First-principles data

Ca4GeSe5 (I4) / r2SCAN+rVV10 / hole effective mass in the ab plane: 4.2 m₀ / m_h* (∥ c): 0.31 m₀
lithium strontium niobium oxide (LiSr3NbO6) (R-3c, No. 167) / r²SCAN / hole effective mass in the ab plane: 4.5 m₀ / m_h* (∥ c): 2.2 m₀
NaCeON (R-3m, No. 166) / r²SCAN / hole effective mass in the ab plane: 1.1 m₀
strontium scandium chromium oxide (Sr3ScCrO6) (R-3c, No. 167) / r2SCAN+U / hole effective mass in the ab plane: 16 m₀ / m_h* (∥ c): 9.6 m₀
potassium zinc plutonium telluride (KZnPuTe3) (Cmcm, No. 63) / r2SCAN+rVV10 / m_h* (∥ c): 0.23 m₀ / m_h* along a: 0.95 m₀ / hole mass along the b-axis: 1.9 m₀
Cd2ScTaO6 (P21/c) / r²SCAN / hole effective mass at 13 degrees from the crystallographic a direction: 3.8 m₀ / hole mass along the b-axis: 5.0 m₀ / hole mass 13° off the ab-plane normal: 7.4 m₀
potassium scandium zirconium selenide (K2Sc2ZrSe6) (C2/m, No. 12) / r2SCAN+rVV10 / m_h* along a: 0.36 m₀ / hole mass along the b-axis: 0.37 m₀ / hole effective mass perpendicular to the ab plane: 11 m₀
InGaF4 (C2/c) / r²SCAN / hole mass along the b-axis: 0.75 m₀ / hole mass 24° off the ab-plane normal: 1.4 m₀ / m_h* along [10−1]: 3.2 m₀
C10H14Cl3NO5 (P21, No. 4) / r2SCAN+rVV10 / m_h* along a: 5.3 m₀ / hole mass along the b-axis: 31 m₀
rubidium calcium manganese bromide (RbCaMnBr5) (C2/c, No. 15) / r2SCAN+U+rVV10 / hole effective mass at 12 degrees from the direction perpendicular to the bc plane: 1.8 m₀ / hole effective mass m_h* at 12° from [001]: 5.3 m₀
rubidium hafnium oxide (Rb2Hf6O13) (C2/m, No. 12) / r²SCAN / hole mass along the b-axis: 4.3 m₀ / hole effective mass at 4 degrees from the crystallographic a direction: 36 m₀ / hole mass 4° off the ab-plane normal: 48 m₀
Ba2In5P5 (Pnma) / r2SCAN+rVV10 / m_h* along a: 0.43 m₀ / hole mass along the b-axis: 1.0 m₀ / m_h* (∥ c): 1.9 m₀
Ba4SbAsCl2 (P2/m, No. 10) / r2SCAN+rVV10 / hole mass along the b-axis: 0.51 m₀ / m_h* along [101]: 3.1 m₀
Tl2SnCl5F (I4mm, No. 107) / r2SCAN+rVV10 / hole effective mass in the ab plane: 1.2 m₀ / m_h* (∥ c): 0.54 m₀
Ba3MnTa2O9 (P-3m1) / r2SCAN+U / hole effective mass in the ab plane: 2.0 m₀ / m_h* (∥ c): 2.1 m₀
K5SnAs3 (P21/c) / r2SCAN+rVV10 / hole mass along the b-axis: 1.5 m₀ / hole effective mass at 16 degrees from the direction perpendicular to the bc plane: 7.0 m₀ / hole effective mass m_h* at 16° from [001]: 8.8 m₀